Mg5La4Ge6 (space group Cmc2_1) | DFT (r2SCAN) | 5d-projected local density of states at the Fermi level per eV per lanthanum atom 0.12 | 4f-projected local density of states at the Fermi level per eV per lanthanum atom 0.030 | 4s-projected local density of states at the Fermi level per eV per germanium atom 0.002 | 4p-projected local density of states at the Fermi level per eV per germanium atom 0.095
Ag5Cu2 (space group C2/m) | DFT (r2SCAN) | 3d-projected local density of states at the Fermi level per eV per copper atom 0.088 | 4d-projected local density of states at the Fermi level per eV per silver atom 0.041
Nb8V2W (space group C2/m) | DFT (r2SCAN) | 4d-projected local density of states at the Fermi level per eV per niobium atom 0.88 | 3d-projected local density of states at the Fermi level per eV per vanadium atom 1.20 | 5d-projected local density of states at the Fermi level per eV per tungsten atom 0.54
Al2AuPdSr (space group P4/nmm) | DFT (r2SCAN) | 4d-projected local density of states at the Fermi level per eV per strontium atom 0.43 | 4d-projected local density of states at the Fermi level per eV per palladium atom 0.19 | 5d-projected local density of states at the Fermi level per eV per gold atom 0.082 | 3p-projected local density of states at the Fermi level per eV per aluminum atom 0.48
Pt2IrMg4 (space group R-3m) | DFT (r2SCAN) | 5d-projected local density of states at the Fermi level per eV per iridium atom 0.47 | 5d-projected local density of states at the Fermi level per eV per platinum atom 0.085
ZnZr2Y (space group Immm) | DFT (r2SCAN) | 4d-projected local density of states at the Fermi level per eV per yttrium atom 0.75 | 4d-projected local density of states at the Fermi level per eV per zirconium atom 0.80 | 3d-projected local density of states at the Fermi level per eV per zinc atom 0.011
Ru3MgB4 (space group Cmcm) | DFT (r2SCAN) | 4d-projected local density of states at the Fermi level per eV per ruthenium atom 0.70 | 2p-projected local density of states at the Fermi level per eV per boron atom 0.15
Al3Fe4Ti (space group P4/mmm) | DFT (r2SCAN) | 3d-projected local density of states at the Fermi level per eV per titanium atom 0.15 | 3d-projected local density of states at the Fermi level per eV per iron atom 0.63 | 3p-projected local density of states at the Fermi level per eV per aluminum atom 0.12
copper(I) antimonide (Cu3Sb) (space group P6_3/mmc) | DFT (r2SCAN) | 3d-projected local density of states at the Fermi level per eV per copper atom 0.075 | 5s-projected local density of states at the Fermi level per eV per antimony atom 0.069 | 5p-projected local density of states at the Fermi level per eV per antimony atom 0.37
Hf2AlN MAX phase (space group P63/mmc) | DFT (r2SCAN) | 5d-projected local density of states at the Fermi level per eV per hafnium atom 0.49 | 3p-projected local density of states at the Fermi level per eV per aluminum atom 0.15 | 2p-projected local density of states at the Fermi level per eV per nitrogen atom 0.057
GaV3C2 (space group P6_3/mmc) | DFT (r2SCAN) | 3d-projected local density of states at the Fermi level per eV per vanadium atom 1.06 | 4s-projected local density of states at the Fermi level per eV per gallium atom 0.005 | 4p-projected local density of states at the Fermi level per eV per gallium atom 0.071 | 2p-projected local density of states at the Fermi level per eV per carbon atom 0.066
CuYLaSi3 (space group Fmmm) | DFT (r2SCAN) | 5d-projected local density of states at the Fermi level per eV per lanthanum atom 0.52 | 4f-projected local density of states at the Fermi level per eV per lanthanum atom 0.051 | 4d-projected local density of states at the Fermi level per eV per yttrium atom 0.66 | 3d-projected local density of states at the Fermi level per eV per copper atom 0.068 | 3p-projected local density of states at the Fermi level per eV per silicon atom 0.096
Al9Pt3Ca2 (space group C2/c) | DFT (r2SCAN) | 3d-projected local density of states at the Fermi level per eV per calcium atom 0.24 | 5d-projected local density of states at the Fermi level per eV per platinum atom 0.067 | 3p-projected local density of states at the Fermi level per eV per aluminum atom 0.12
Al3Mg9La (space group C2/m) | DFT (r2SCAN) | 5d-projected local density of states at the Fermi level per eV per lanthanum atom 0.82 | 4f-projected local density of states at the Fermi level per eV per lanthanum atom 0.13 | 3p-projected local density of states at the Fermi level per eV per aluminum atom 0.33
Sc4NiIn12 (space group Im-3m) | DFT (r2SCAN) | 3d-projected local density of states at the Fermi level per eV per scandium atom 0.64 | 3d-projected local density of states at the Fermi level per eV per nickel atom 0.28 | 5s-projected local density of states at the Fermi level per eV per indium atom 0.060 | 5p-projected local density of states at the Fermi level per eV per indium atom 0.14
RuCo2Zr3 (space group Cmmm) | DFT (r2SCAN) | 4d-projected local density of states at the Fermi level per eV per zirconium atom 0.60 | 3d-projected local density of states at the Fermi level per eV per cobalt atom 0.22 | 4d-projected local density of states at the Fermi level per eV per ruthenium atom 0.20
Au6Ba2GeSb (space group C2/m) | DFT (r2SCAN) | 5d-projected local density of states at the Fermi level per eV per barium atom 0.46 | 5d-projected local density of states at the Fermi level per eV per gold atom 0.081 | 4s-projected local density of states at the Fermi level per eV per germanium atom 0.090 | 4p-projected local density of states at the Fermi level per eV per germanium atom 0.37 | 5s-projected local density of states at the Fermi level per eV per antimony atom 0.041 | 5p-projected local density of states at the Fermi level per eV per antimony atom 0.49
Zn5Au2La (space group Immm) | DFT (r2SCAN) | 5d-projected local density of states at the Fermi level per eV per lanthanum atom 0.97 | 4f-projected local density of states at the Fermi level per eV per lanthanum atom 0.14 | 5d-projected local density of states at the Fermi level per eV per gold atom 0.068 | 3d-projected local density of states at the Fermi level per eV per zinc atom 0.007
Rh6AuZn5 (space group Immm) | DFT (r2SCAN) | 4d-projected local density of states at the Fermi level per eV per rhodium atom 1.24 | 5d-projected local density of states at the Fermi level per eV per gold atom 0.67 | 3d-projected local density of states at the Fermi level per eV per zinc atom 0.023
Fe2Pt (space group C2/m) | DFT (r2SCAN) | 3d-projected local density of states at the Fermi level per eV per iron atom 0.62 | 5d-projected local density of states at the Fermi level per eV per platinum atom 0.25
Pd8MgSr3 (space group R3m) | DFT (r2SCAN) | 4d-projected local density of states at the Fermi level per eV per strontium atom 0.30 | 4d-projected local density of states at the Fermi level per eV per palladium atom 0.58
SrCa3Zn2 (space group P4mm) | DFT (r2SCAN) | 4d-projected local density of states at the Fermi level per eV per strontium atom 1.02 | 3d-projected local density of states at the Fermi level per eV per calcium atom 0.68 | 3d-projected local density of states at the Fermi level per eV per zinc atom 0.007
CrPd2Pt (space group P4/mmm) | DFT (r2SCAN) | 3d-projected local density of states at the Fermi level per eV per chromium atom 1.29 | 4d-projected local density of states at the Fermi level per eV per palladium atom 1.04 | 5d-projected local density of states at the Fermi level per eV per platinum atom 1.14
Zn9Pd2Ca (space group P6/mmm) | DFT (r2SCAN) | 3d-projected local density of states at the Fermi level per eV per calcium atom 0.54 | 4d-projected local density of states at the Fermi level per eV per palladium atom 0.22 | 3d-projected local density of states at the Fermi level per eV per zinc atom 0.006